Computed values

crystal; symmetry; theory; unit cell volume [Å³]; number of atoms in the cell; volume per atom [Å³]
monoclinic SnGe3S4; Pm, monoclinic; rev-vdW-DF2; 174.8; 8; 21.85